formula & space group & theory & volume of the conventional unit cell [Å³] & number of formula units Z \\
\hline
Ta₄TiZr₃Ge₄ & Amm2 & PET-OMat-S (machine-learned potential) & 442.4 & 2 \\
SnSr₂GeF₈ & P4mm & r2SCAN+rVV10 & 176.8 & 1 \\